First-principles data

At the r²SCAN + SOC level, mobile electrons in SrY2Si3O10 [P-1, No. 2] shows a S (600 K, doping 1e+18 cm⁻³) of -495 μV K⁻¹, a S (600 K, doping 1e+19 cm⁻³) of -299 μV K⁻¹ and a S (600 K, doping 1e+20 cm⁻³) of -123 μV K⁻¹. At the r²SCAN+rVV10 shifted to the HSE06 gap level, TlV3O6(SeO3)2 [P63, No. 173] shows an optical absorption edge at 1 μm⁻¹ (direct transitions only) of 4.04 eV, a calculated energy difference ΔE (absorption onset minus band gap) of 0.09 eV, an optical absorption edge at 10 μm⁻¹ (direct transitions only) of 4.36 eV, a direct-transition absorption coefficient α(589 nm) of 0.00 per μm and an ideal solar conversion efficiency of a 0.5 micron thick PV cell without phonon-assisted absorption of 0.0 %. According to HSE06 + SOC, electrons in Cs2TeO3 [P321] has a S (300 K, doping 1e+18 cm⁻³) of -605 μV K⁻¹, a S (300 K, doping 1e+19 cm⁻³) of -408 μV K⁻¹, a S (300 K, doping 1e+20 cm⁻³) of -220 μV K⁻¹ and a S (300 K, doping 1e+21 cm⁻³) of -83 μV K⁻¹. At the r²SCAN + SOC level, mobile electrons in Lu2WO6 [P2/c, No. 13] (remark: The electrons are so heavy that they may hop rather than move in bands, which the calculation assumes) shows a S (300 K, doping 1e+18 cm⁻³) of -708 μV K⁻¹, a S (300 K, doping 1e+19 cm⁻³) of -510 μV K⁻¹, a S (300 K, doping 1e+20 cm⁻³) of -313 μV K⁻¹ and a S (300 K, doping 1e+21 cm⁻³) of -130 μV K⁻¹. According to r²SCAN+rVV10, BaIrAs [P213, No. 198] has a magnitude of the As quadrupole coupling constant of 53.2 MHz and a highest As NQR frequency of 26.6 MHz. At the HSE06, on the structure from r²SCANh, of the electrons alone, at long wavelengths level, ZnTa2O6 [R3, No. 146] shows a HSE06 refractive index of 2.132 and a HSE06 birefringence of 0.018. At the DFT-HSE06 level, ScInWO6 [P-31c] shows a lowest optical-branch frequency at the BZ center (negative for an imaginary mode) of 88.87 cm^-1. According to r²SCAN and r²SCAN+rVV10, I-Cu2WS4 [I-42m] (remark: signs depend on the cell's orientation) has a r41 of -2.89 pm/V and a r63 of -1.88 pm/V. At the r²SCAN+rVV10 level, Ba3SnBr2 [Immm, No. 71] shows an enthalpy of formation of -1.6 eV atom⁻¹. At the DFT-r2SCAN level, Ba3Mg7Al2 [R-3m, No. 166] shows an imaginary part of the interband dielectric function at 0.5 eV of 95, an imaginary part of the interband dielectric function at 0.75 eV of 64, an imaginary part of the interband dielectric function at 1 eV of 37, an imaginary part of the interband dielectric function at 1.25 eV of 25, an imaginary part of the interband dielectric function at 1.5 eV of 21 and an imaginary part of the interband dielectric function at 2 eV of 16. At the DFT-r2SCAN level, MgCoP [P4/nmm] shows a CIELAB lightness L* of 66, a color coordinate a* of 4, a CIELAB b* of -4 and a C* (CIELAB color) of 6. According to r²SCAN with HSE06 band edges, H_i in CuInZrSe3 [Cmcm, No. 63] (growth conditions giving the lowest defect formation energy) has an E_form at the VBM (q = +1) of 1.40 eV and an E_form at the VBM (q = -1) of 2.04 eV.